DFT results

[HSE06 hybrid DFT] beta-CaB₄O₇: calculated least direct gap = 8.93 eV, calculated band gap with spin-orbit coupling = 8.59 eV